r2SCAN+U+rVV10 run on RbCaCoCl5 (rubidium calcium cobalt chloride) in C2/c finished: Ca NQCC (absolute value) = 3.16 MHz, highest nuclear quadrupole resonance frequency of calcium = 0.674 MHz, EFG tensor eigenvalue V_zz for Co = -1.76 ×10²¹ V/m², electric field gradient asymmetry η at the cobalt nucleus = 0.75, Co NQCC (absolute value) = 17.8 MHz, highest nuclear quadrupole resonance frequency of cobalt = 3.59 MHz